Calculations on hydrogen in an interstitial position (H_i) in La3Pd2 [C2/m, monoclinic] with r2SCAN meta-GGA yield a binding energy Eb of one inserted H atom of 0.92 eV, a V(host + one H atom) − V(host) of 4.2 Å^3 and a difference in total cell magnetic moment (with minus without one interstitial H atom) of -0.63 μB. Calculations on hydrogen in an interstitial position (H_i) in Sr2ZrGeO6 [I4/m, tetragonal] with SCAN (remark: in a cell of 20 atoms) yield a binding energy Eb of one inserted H atom of -2.70 eV and a V(host + one H atom) − V(host) of 15.3 Å^3.